Calculated properties

Formula & Symmetry & System & Functional & Remark & Result \\
\hline
InTlAt2 & R-3m & - & r2SCAN+rVV10 & - & mean net atomic charge of Tl from Bader analysis 0.50 e; mean net atomic charge of In from Bader analysis 0.56 e; mean net atomic charge of At from Bader analysis -0.53 e \\
Sr2CuS3 & Immm & on the lattice of Ba2CuS3 & SevenNet-l3i5 (machine-learned potential) & - & minimum optical phonon frequency ω_min at the Γ point (imaginary modes negative) 47.90 1/cm \\
RbInAl2I8 & P-3 & - & r2SCAN+rVV10 & - & formation energy relative to the convex hull 29 meV/atom; energy of cohesion 2.77 eV atom⁻¹; calculated density 4.00 g/cm3; formation enthalpy with spin-orbit coupling -0.869 eV atom⁻¹ \\
In4Te3 & Pnnm & holes & HSE06+SOC & - & thermoelectric power (TEP) at 600 K with doping of 1e+18 per cubic centimetre 391 uV/K; thermoelectric power (TEP) at 600 K with doping of 1e+19 per cubic centimetre 237 uV/K; thermoelectric power (TEP) at 600 K with doping of 1e+20 per cubic centimetre 108 uV/K; thermoelectric power (TEP) at 600 K with doping of 1e+21 per cubic centimetre 37 uV/K \\
Al2PtPd & P2_1 & - & r²SCAN & - & ε_2 at 3 eV excluding the intraband (Drude) term 15; ε_2 at 5 eV excluding the intraband (Drude) term 7.0 \\
Sc7C5 & C2/m & (10-2) surface, ending in C over C and Sc & r²SCAN & - & surface energy 1.11 J m-2 \\
BaSr2Al9 & R-3m & - & r²SCAN & - & ε_2 at 0.5 eV excluding the intraband (Drude) term 100; ε_2 at 0.75 eV excluding the intraband (Drude) term 81; ε_2 at 1 eV excluding the intraband (Drude) term 50; ε_2 at 1.25 eV excluding the intraband (Drude) term 40; ε_2 at 1.5 eV excluding the intraband (Drude) term 32; ε_2 at 2 eV excluding the intraband (Drude) term 25 \\
NiCoMn2Y2Ge4 & C222 & - & r²SCAN & - & minimum optical phonon frequency ω_min at the Γ point (imaginary modes negative) 54.78 1/cm \\
CoMnV6 & Cmmm & - & HISS & - & density of states within about 0.4 eV of the Fermi energy 0.656 states/eV per atom \\
Au3AgTa6 & Amm2 & - & r²SCAN & - & density of states within about 0.2 eV of the Fermi energy 0.576 states/eV per atom \\
C9H11MnN9O2 & C2/c & - & r2SCAN+SOC & - & μ₀M_spin 0.19 T \\
Zr2Co & C2/m & - & r²SCAN & - & bare Drude plasma energy 3.35 eV; minimum principal-axis bare plasma energy ħω_p,min 2.55 eV; lowest plasmon frequency 16.58 eV; negative of the ratio of the real to the imaginary part of the permittivity at 633 nm 0.04; solar absorptance of an opaque sample 39 %; luminous transmittance of a 10 nm thick film 18 % \\
Ga0.9375In0.0625Sb–Ga0.4375Al0.5625Sb heterointerface on AlAs0.0625Sb0.9375(001) & - & - & HSE06+SOC & - & conduction band offset ΔE_c (positive if lower in Ga0.9375In0.0625Sb) 0.489 eV; valence band offset ΔE_v (positive if lower in Ga0.4375Al0.5625Sb) 0.268 eV; calculated energy gap of Ga0.9375In0.0625Sb 0.481 eV; calculated energy gap of Ga0.4375Al0.5625Sb 1.238 eV \\
Au3CuRb4O8 & Cm & pressure: 2 GPa & HSE & doubtful: two programs disagree under PBEsol & calculated direct band gap 2.464 eV \\
Fd-3m ZrMo2(100) on P-43m Cu3VSe4(100) & - & - & r2SCAN+rVV10 & this method failed a lab check: work of separation & work of separation per unit area 2.56 J m-2 \\
Ni2Li3SbO6 & C2/m & - & HSE & - & calculated energy band gap 4.71 eV \\
CrFe14Zn & Cmmm & - & r²SCAN & - & saturation magnetic polarisation J_s 2.05 T; spin polarization at the Fermi level -21 % \\
Al7In8Zn8BO32 & Fmm2 & (110) facet & r²SCAN & - & surface energy 1.22 J m-2 \\
CsAg3ZrTe4 & P21/m & - & r2SCAN+rVV10 & - & ⟨V_Bader⟩(Cs) 41.9 Å³; ⟨V_Bader⟩(Ag) 21.9 Å³; ⟨V_Bader⟩(Zr) 16.8 Å³; ⟨V_Bader⟩(Te) 43.4 Å³ \\
InVAsF6 & P3 & fixed VInSbF6 cell & HSE & doubtful: it relaxed to a cell whose proportions differ from the given one's by over 8% & minimum optical phonon frequency ω_min at the Γ point (imaginary modes negative) 79.42 1/cm \\
Ba(SCN)Cl·H2O & Pnma & - & r2SCAN+rVV10 & - & rms vibrational amplitude of chlorine along a single axis at T = 0 K 0.061 angstrom \\
Mg4Se3S & Pm-3m & holes & r2SCAN+SOC & - & thermoelectric power (TEP) at 300 K with doping of 1e+18 per cubic centimetre 566 uV/K; thermoelectric power (TEP) at 300 K with doping of 1e+19 per cubic centimetre 370 uV/K; thermoelectric power (TEP) at 300 K with doping of 1e+20 per cubic centimetre 188 uV/K; thermoelectric power (TEP) at 300 K with doping of 1e+21 per cubic centimetre 71 uV/K \\
BeRh2Ge & Fm-3m & - & r2SCAN+rVV10 & - & magnetization M 0.00 μ_B/atom \\
BeRb3F5 & I4/mcm & - & r²SCAN & - & formation energy relative to the convex hull 0.0 meV/atom; energy of cohesion 4.37 eV atom⁻¹; calculated density 3.85 g/cm3 \\